Computed values

Task: estimate the DFT-r2SCAN result for VTi10Sb5 (I422, #97).
Answer: energy above hull 3 meV/atom, cohesive energy 4.53 eV/atom, states at Fermi level 0.80 per eV per atom, unenhanced Sommerfeld coefficient 30.2 mJ/(mol K²), density 6.49 g/cm³ and formation energy with spin-orbit coupling -0.512 eV/atom

Task: estimate the DFT-r2SCAN result for In4IrY (Cmcm, #63).
Answer: energy above hull 33 meV/atom, cohesive energy 3.96 eV/atom, states at Fermi level 0.34 per eV per atom, unenhanced Sommerfeld coefficient 4.80 mJ/(mol K²), density 8.97 g/cm³ and formation energy with spin-orbit coupling -0.489 eV/atom

Q: What does r²SCAN+rVV10 give for Mn3TlS6 (P-3m1, #164)?
A: The energy above hull is 21 meV/atom, the cohesive energy is 3.87 eV/atom, the states at Fermi level is 0.28 per eV per atom, the unenhanced Sommerfeld coefficient is 6.7 mJ/(mol K²), the density is 4.90 g/cm³ and the formation energy with spin-orbit coupling is -0.745 eV/atom.

Task: estimate the DFT-r2SCAN result for In2Zr9Mg (P4/mmm, #123).
Answer: energy above hull 17 meV/atom, cohesive energy 5.00 eV/atom, states at Fermi level 0.92 per eV per atom, unenhanced Sommerfeld coefficient 26.0 mJ/(mol K²) and density 6.66 g/cm³

Task: estimate the DFT-r2SCAN result for Mg2YGe2 (I4/mmm, #139).
Answer: energy above hull 111 meV/atom, cohesive energy 3.56 eV/atom, states at Fermi level 0.40 per eV per atom, unenhanced Sommerfeld coefficient 4.70 mJ/(mol K²) and density 4.49 g/cm³

Q: What does DFT-r2SCAN give for Zn9Ag2Pd (P-1, #2)?
A: The energy above hull is 35 meV/atom, the cohesive energy is 2.05 eV/atom, the states at Fermi level is 0.22 per eV per atom, the unenhanced Sommerfeld coefficient is 6.2 mJ/(mol K²) and the density is 8.68 g/cm³.

Q: What does DFT-r2SCAN give for IrEuSi3 (I4mm, #107)?
A: The energy above hull is 0.0 meV/atom, the cohesive energy is 5.43 eV/atom, the states at Fermi level is 0.45 per eV per atom, the unenhanced Sommerfeld coefficient is 5.25 mJ/(mol K²), the density is 8.09 g/cm³ and the formation energy with spin-orbit coupling is -0.770 eV/atom.

Q: What does DFT-r2SCAN give for Mg4Au5Zn (P4/mmm)?
A: The energy above hull is 2 meV/atom, the cohesive energy is 3.08 eV/atom, the states at Fermi level is 0.26 per eV per atom, the unenhanced Sommerfeld coefficient is 6.1 mJ/(mol K²), the density is 11.14 g/cm³ and the formation energy with spin-orbit coupling is -0.542 eV/atom.

Q: What does DFT-r2SCAN give for Sc3Ga4Al2 (C2/m)?
A: The energy above hull is 10 meV/atom, the cohesive energy is 4.00 eV/atom, the states at Fermi level is 0.35 per eV per atom, the unenhanced Sommerfeld coefficient is 7.47 mJ/(mol K²) and the density is 4.88 g/cm³.

Task: estimate the DFT-r2SCAN result for AuSc2As (Cmcm, #63).
Answer: energy above hull 63 meV/atom, cohesive energy 4.75 eV/atom, states at Fermi level 0.43 per eV per atom, unenhanced Sommerfeld coefficient 4.00 mJ/(mol K²), density 7.29 g/cm³ and formation energy with spin-orbit coupling -1.191 eV/atom

Q: What does DFT-r2SCAN give for Ni2Ta2GeSi (Pmc21, #26)?
A: The energy above hull is 0.0 meV/atom, the cohesive energy is 6.21 eV/atom, the states at Fermi level is 0.50 per eV per atom, the unenhanced Sommerfeld coefficient is 7.02 mJ/(mol K²), the density is 11.79 g/cm³ and the formation energy with spin-orbit coupling is -0.582 eV/atom.

Task: estimate the DFT-r2SCAN result for InNi5La (P63/mmc, #194).
Answer: energy above hull 0.0 meV/atom, cohesive energy 4.49 eV/atom, states at Fermi level 0.80 per eV per atom, unenhanced Sommerfeld coefficient 13.30 mJ/(mol K²) and density 8.75 g/cm³

Q: What does r²SCAN+rVV10 give for RhIn10S10 (Pbam, #55)?
A: The energy above hull is 66 meV/atom, the cohesive energy is 3.64 eV/atom, the states at Fermi level is 0.04 per eV per atom, the unenhanced Sommerfeld coefficient is 1.9 mJ/(mol K²) and the density is 5.11 g/cm³.

Q: What does DFT-r2SCAN give for Zn11CoSc (C2/m, #12)?
A: The energy above hull is 20 meV/atom, the cohesive energy is 2.07 eV/atom, the states at Fermi level is 0.37 per eV per atom, the unenhanced Sommerfeld coefficient is 11.4 mJ/(mol K²) and the density is 7.33 g/cm³.

Q: What does DFT-r2SCAN give for Al2Fe9Y (P4/mbm, #127)?
A: The energy above hull is 78 meV/atom, the cohesive energy is 4.51 eV/atom, the states at Fermi level is 0.68 per eV per atom, the unenhanced Sommerfeld coefficient is 19.3 mJ/(mol K²) and the density is 6.43 g/cm³.

Task: estimate the DFT-r2SCAN result for Sn4CuPd2 (R-3m, #166).
Answer: energy above hull 26 meV/atom, cohesive energy 3.85 eV/atom, states at Fermi level 0.38 per eV per atom, unenhanced Sommerfeld coefficient 6.30 mJ/(mol K²), density 8.58 g/cm³ and formation energy with spin-orbit coupling -0.259 eV/atom

Q: What does r²SCAN+rVV10 give for Y6As5 (C2/m, #12)?
A: The energy above hull is 24 meV/atom, the cohesive energy is 5.40 eV/atom, the states at Fermi level is 0.24 per eV per atom, the unenhanced Sommerfeld coefficient is 6.4 mJ/(mol K²) and the density is 5.26 g/cm³.

Q: What does DFT-r2SCAN give for AlIn3Y6 (P21/m, #11)?
A: The energy above hull is 83 meV/atom, the cohesive energy is 4.01 eV/atom, the states at Fermi level is 0.55 per eV per atom, the unenhanced Sommerfeld coefficient is 12.8 mJ/(mol K²) and the density is 5.53 g/cm³.

Q: What does DFT-r2SCAN give for Al2GaAu8 (C2/m, #12)?
A: The energy above hull is 23 meV/atom, the cohesive energy is 3.61 eV/atom, the states at Fermi level is 0.21 per eV per atom, the unenhanced Sommerfeld coefficient is 5.5 mJ/(mol K²), the density is 14.86 g/cm³ and the formation energy with spin-orbit coupling is -0.218 eV/atom.

Q: What does DFT-r2SCAN give for Ti3Ga2Al3 (Pmmm)?
A: The energy above hull is 20 meV/atom, the cohesive energy is 4.28 eV/atom, the states at Fermi level is 0.45 per eV per atom, the unenhanced Sommerfeld coefficient is 8.56 mJ/(mol K²) and the density is 4.85 g/cm³.

Q: What does DFT-r2SCAN give for BaIr2GeP (I4mm)?
A: The energy above hull is 0.0 meV/atom, the cohesive energy is 5.59 eV/atom, the states at Fermi level is 0.36 per eV per atom, the unenhanced Sommerfeld coefficient is 4.30 mJ/(mol K²), the density is 9.90 g/cm³ and the formation energy with spin-orbit coupling is -0.857 eV/atom.

Task: estimate the DFT-r2SCAN result for Rh2Fe3 (P4/mmm, #123).
Answer: energy above hull 7 meV/atom, cohesive energy 5.19 eV/atom, states at Fermi level 0.52 per eV per atom, unenhanced Sommerfeld coefficient 6.10 mJ/(mol K²) and density 9.48 g/cm³

Q: What does DFT-r2SCAN give for Al3La3Si2 (Cmcm, #63)?
A: The energy above hull is 60 meV/atom, the cohesive energy is 4.62 eV/atom, the states at Fermi level is 0.60 per eV per atom, the unenhanced Sommerfeld coefficient is 11.44 mJ/(mol K²) and the density is 4.59 g/cm³.

Task: estimate the DFT-r2SCAN result for In3ZnAg6 (P21/m, #11).
Answer: energy above hull 27 meV/atom, cohesive energy 2.62 eV/atom, states at Fermi level 0.26 per eV per atom, unenhanced Sommerfeld coefficient 6.1 mJ/(mol K²) and density 9.45 g/cm³